First-principles data

Cu4In3Sn [Pmm2], Mössbauer hyperfine parameters of 119Sn / DFT-r2SCAN / Sn Mössbauer isomer shift with respect to CaSnO3 or SnO2: 2.22 mm/s / QS(Sn): -0.53 mm/s / Vzz(Sn): 5.87 ×10²¹ V/m² / (Vxx − Vyy)/Vzz at the Sn site: 0.74
MgAu3Zn [P21/m] / DFT-r2SCAN / dNN(Au–Zn): 2.72 Å / dNN(Mg–Au): 2.77 Å